Calculated properties

According to MACE-MPA-0 (machine-learned potential), AuAgPt₂Zr₈ (I4/mmm) ((100) biaxial strain, ε = -1.6%) has a strain energy of 6.202 meV atom⁻¹ and a mean biaxial stress (tension positive) of -3.194 GPa. According to r²SCAN, tetragonal zircon BiVO4 (I41/amd) (+2.25% uniaxial strain along [001]) has a strain energy of 4.520 meV atom⁻¹ and a uniaxial stress (tension positive) of 4.499 GPa. According to r²SCAN, Zn₃HgCd₂S₆ (P3m1) ((101̄0) biaxial strain, ε = +1%) has a strain energy of 1.491 meV atom⁻¹ and a mean biaxial stress (tension positive) of 1.059 GPa. According to PET-MAD-S 1.6 (machine-learned potential), hexagonal LiO (P63/mmc) (-4.5% biaxial strain in the (10-10) plane) has a strain energy of 21.89 meV atom⁻¹ and a mean biaxial stress (tension positive) of -10.81 GPa. At the r²SCAN level, monoclinic HfO2 (P21/c) (-3.6% uniaxial strain along [100], other dimensions held) shows a strain energy of 16.67 meV atom⁻¹ and a uniaxial stress (tension positive) of -12.49 GPa. At the PET-OMat-S (machine-learned potential) level, nickel(II) oxide (R3̄m) (-0.75% uniaxial strain parallel to [11̄00]) shows a strain energy of 0.398 meV atom⁻¹ and a uniaxial stress (tension positive) of -1.730 GPa. According to EAM (force field), Cu₃AgNi (Imm2) ((001) biaxial strain, ε = +1.5%) has a strain energy of 2.128 meV atom⁻¹ and a mean biaxial stress (tension positive) of 1.727 GPa. According to r²SCAN, Mg₆FeGe₂ (P6̄2m) ((112̄0) biaxial strain, ε = -4.5%) (remark: doubtful: the cells may be in different spin or electronic states, so their differences needn't come from the stated change) has a strain energy of 32.54 meV atom⁻¹.